We ran hybrid DFT (HSE06) on In on Ga's site next to N on O's site in β-Ga2O3 (C2/m) and found that its net spin moment (charge +1) is 0 μB, its net spin moment (charge 0) is 1 μB and its net spin moment (charge -1) is 0 μB.
We ran hybrid DFT (HSE06) on Zn incorporated on the Sn sublattice next to Zn incorporated on the Sn sublattice in rutile tin(IV) oxide (P4_2/mnm, no. 136) (remark: the host may rearrange around Zn_Sn–Zn_Sn(+2)) and found that its net spin moment (charge +2) is 2 μB.
We ran hybrid DFT (HSE06) on S incorporated on the N sublattice next to a native N interstitial in wurtzite gallium mononitride (P6_3mc, no. 186) (remark: the host may rearrange around S_N–N_i(+2)) and found that its net spin moment (charge +2) is 0 μB.
We ran hybrid DFT (HSE06) on O on N's site next to O on N's site in β-Si3N4 (P63/m) (remark: some electrons of O_N–O_N(-3) may be the host's own) and found that its net spin moment (charge -3) is 1 μB.
We ran hybrid DFT (HSE06) on an Al-site vacancy in alpha-aluminum(III) oxide (R-3c, no. 167) (remark: v_Al(+3) can rearrange into a lower defect; the host may rearrange around v_Al(+3); v_Al can rearrange into a lower defect; another spin is within 0.1 eV) and found that its net spin moment (charge +3) is 4 μB.
We ran hybrid DFT (HSE06) on Si incorporated on the As sublattice in cubic boron monoarsenide and found that its net spin moment (charge -1) is 0 μB.
We ran hybrid DFT (HSE06) on a Si antisite on the Hf site next to a Hf-site vacancy in zircon-type hafnium(IV) silicate and found that its net spin moment (charge 0) is 2 μB, its net spin moment (charge -1) is 1 μB and its net spin moment (charge -2) is 0 μB.
We ran hybrid DFT (HSE06) on Y incorporated on the Ca sublattice next to a H interstitial defect in cubic calcium difluoride (Fm-3m, no. 225) and found that its net spin moment (charge 0) is 0 μB.
We ran hybrid DFT (HSE06) on Sc incorporated on the Hf sublattice next to Y incorporated on the Hf sublattice in m-hafnium(IV) oxide (remark: the host may rearrange around Sc_Hf–Y_Hf(+2)) and found that its net spin moment (charge +2) is 2 μB.
When Ga vacancy in zinc-blende GaAs (F-43m) is calculated with hybrid DFT (HSE06) (remark: v_Ga can rearrange into a lower defect; another spin is within 0.1 eV), the net spin moment (charge 0) is 3 μB.
When Al incorporated on the Si sublattice next to P incorporated on the Si sublattice in 4H-carborundum (P6_3mc, no. 186) is calculated with hybrid DFT (HSE06), the net spin moment (charge 0) is 0 μB.
When F on O's site next to Si on Sc's site in cubic Sc2O3 (Ia-3) is calculated with hybrid DFT (HSE06), the net spin moment (charge +2) is 0 μB, the net spin moment (charge 0) is 0 μB and the net spin moment (charge -2) is 0 μB.